DFT results

r²SCAN gives the (210) surface of CsBiNb2O7 (Pmc21) (ending in O over O, O, Nb and CsBiO) a shift of the outer O atoms toward the vacuum, relative to the slab midplane of -0.12 angstrom.
r2SCAN with HSE06 band edges predicts that an O-site vacancy in CsTa3O6(SeO3)2 (P-3m1) (atomic position 6i: 0.49, 0.51, 0.82) (remark: further charges may be stable) has a zero-phonon line energy E$_{ZPL}$ for capture of a hole by the defect with charge 0 of 2.49 eV, a reorganisation energy λ for hole capture by a centre of charge 0 of 1.21 eV, a mean phonon energy ħω for hole capture at q = 0 of 65 meV, a lower limit on the Huang–Rhys factor for hole capture by a center of charge 0 of 18.6, a classical hole capture barrier (q = 0) of 0.34 eV and a peak emission energy E$_{em}$ for hole capture at charge 0 (if radiative) of 1.28 eV.
Boltzmann equation in r2SCAN+rVV10, with Ge's mass set to 118.7 predicts that 1T-GeS$_{2}$ (temperature: 300, mass of: Ge, mass: 118.7) has an average lattice thermal conductivity at 300 K (BTE, r2SCAN) with the atomic mass of one element changed of 7.70 W/(m·K), a phonon thermal conductivity κ$_{ph}$ in the highest-κ direction at 300 K, from the Boltzmann equation with r2SCAN and a modified mass for one element of 10.60 W/(m·K), a r2SCAN BTE phonon thermal conductivity κ$_{ph}$ in the direction of poorest heat conduction at 300 K, with one element assigned a different mass of 1.89 W/(m·K), a κ$_{lat}$ anisotropy ratio (max/min) at 300 K from the r2SCAN phonon BTE with mass substitution on a single element of 5.62, an isotopically pure average lattice thermal conductivity at 300 K (r2SCAN, BTE, one element's mass changed) of 7.83 W/(m·K) and a mean relative phonon linewidth at 300 K (BTE, r2SCAN, one element's mass changed) of 2.90 %.
r2SCAN+rVV10 predicts that AcTlOBr$_{2}$ (P4/nmm, no. 129) has a cell volume per atom of 31.3 A^3/atom.
revTPSS predicts that ordered LiMg$_{0.5}$Cd$_{0.5}$As (P-4m2, no. 115) has a calculated bandgap of 0.97 eV.
r2SCAN+rVV10 gives Sn$_{2}$K$_{3}$Br$_{7}$ (I4/mmm, no. 139) an electric field gradient V$_{zz}$ at Sn of -2.02 ×10²¹ V/m² and a Sn quadrupolar asymmetry parameter η$_{Q}$ of 0.00.
r2SCAN+rVV10 predicts that a hexagonal Nb$_{3}$Se$_{4}$(10-10)/cubic Rb$_{2}$Te(110) junction (remark: this method failed a lab check: work of separation) has a work of separation of 0.38 J m-2.
r2SCAN with HSE06 band edges gives Mg$_{i}$ in norsethite BaMgC$_{2}$O$_{6}$ (R-3c, no. 167) (remark: further charges may be stable) a (2+/1+) defect level above the top of the valence band of 3.69 eV, a (2+/1+) defect level below the bottom of the conduction band of 2.59 eV, a (1+/0) defect level above the top of the valence band of 3.94 eV and a (1+/0) defect level below the bottom of the conduction band of 2.34 eV.
HSE06 gives the (101) surface of Ag2AlBO4 (I-4) (ending in Ag over O, from the bulk band edges) an E$_{vac}$ − E$_{CBM}$ of 3.40 eV.
PBEsol predicts that a (1 0 0) slab of double perovskite WCuSr$_{2}$O$_{6}$ (10.7 Å thick film) has a total magnetic moment per atom of 0.10 μB per atom.
r2SCAN+U predicts that RaVP$_{2}$O$_{8}$ (C2/m, no. 12) has a hole effective mass along b of 3.4 m0 and an effective mass of holes at 4° to the a-axis of 41 m0.
r2SCAN+rVV10 gives Mn$_{2}$RaSb$_{2}$ (I4/mmm, no. 139) a conduction-band effective mass of 0.45 m0.
r2SCAN+U predicts that MgMn$_{3}$O$_{13}$P$_{3}$ (P2$_{1}$/m, no. 11) has a shear modulus of 49.4 GPa, a Young's modulus of 127 GPa, a ν of 0.29, a calculated density of 3.66 g cm⁻³, a bulk modulus of elasticity of 89.2 GPa and a universal elastic anisotropy index of 1.7.
r²SCAN predicts that crystalline Ni3W on amorphous Al2O3 with 4.5 O/nm² between them (remark: a learned potential made the glass; this method failed its lab check) has a Φ$_{m}$,eff of 5.114 eV.
r²SCAN gives CuIn3Ga3Ge2 (P-62m) a real permittivity ε′ at 633 nm of -39 and an imaginary permittivity ε″ at 633 nm of 33.
HSE06 predicts that BaF3 (Pmmn) has a calculated minimum vertical gap between the valence and conduction bands of 3.86 eV.